PBEsol predicts that Au2HfAl [Fm-3m] has a unit cell volume (16 atoms) of 279.8 Å³.
r2SCAN predicts that ZrW [Fd-3m] has a unit cell volume of 294.4 Å³ and a number of atoms in the cell of 16.
r2SCAN gives Au2Pd3In [P-6m2] a unit cell volume (Z = 1) of 102.5 Å³.
PET-MAD-S 1.6 (machine-learned potential) predicts that In4BiS3 [I4/mmm] has a unit cell volume (Z = 2) of 398.7 Å³.
PBE predicts that Sr2ZrTiO6 [P4/mmm] has a unit cell volume of 133.9 Å³ and a number of formula units Z of 1.
r2SCAN predicts that InGaAl8As4P6 [Pm] has a unit cell volume of 437.5 Å³, a number of atoms in the cell of 20 and a volume per atom of 21.87 Å³.
MACE-MPA-0 (machine-learned potential) gives SnSiGe2O8 [P-1] a unit cell volume of 119.2 Å³ and a number of atoms in the cell of 12.
EAM (force field) gives MoPd4 [R-3m] a unit cell volume (hexagonal axes, Z = 3) of 229.2 Å³ and a volume per atom of 15.28 Å³.
rigid-ion Morse (force field) gives Ba3ZrTi2O9 [Cmmm] a unit cell volume of 404.0 Å³ and a number of atoms in the cell of 30.
r2SCAN gives M-type lutetium tantalate a unit cell volume (Z = 4) of 286.0 Å³.
r2SCAN+U gives Sr2CuIrO6 [I4/m] a unit cell volume (Z = 2) of 246.0 Å³.
r2SCAN predicts that Ba24Sc23GaO60 [Pm] has a unit cell volume (108 atoms) of 1683 Å³.
PBEsol predicts that Co3P2O8 [Cmce] has a unit cell volume of 499.5 Å³ and a number of formula units Z of 4.
r2SCAN gives Sr2P2S6 [P21/c] a unit cell volume (Z = 2) of 484.6 Å³ and a volume per atom of 24.23 Å³.
r2SCAN+rVV10 gives Cu3SeS5 [P21/c] a unit cell volume of 592.2 Å³ and a number of formula units Z of 4.
r2SCAN predicts that A-site-ordered spinel CuGaCr4S8 has a unit cell volume (56 atoms) of 983.4 Å³.
LAK gives HfGeSi2O8 [I-4m2] a unit cell volume (24 atoms) of 243.4 Å³.
PET-OMat-S (machine-learned potential) predicts that V9Ti2Re [Cmmm] has a unit cell volume of 338.0 Å³ and a number of atoms in the cell of 24.
MACE-MPA-0 (machine-learned potential) gives Cs3Li3P2 [R-3m] a unit cell volume (hexagonal axes) of 777.9 Å³ and a number of formula units Z of 3.
PBEsol gives zinc telluride a unit cell volume (8 atoms) of 223.8 Å³.
PBEsol gives LiNiRuGe [Pnma] a unit cell volume of 188.0 Å³ and a number of atoms in the cell of 16.
HSE06 gives NbSiSb [P4/nmm] a unit cell volume of 107.8 Å³ and a number of formula units Z of 2.
vdW-DF2 predicts that Ti3PtS8 [P-3m1] has a unit cell volume of 256.8 Å³ and a number of formula units Z of 1.
HSEsol predicts that Cs2ZnGe3Te8 [P212121] has a unit cell volume (56 atoms) of 2008 Å³.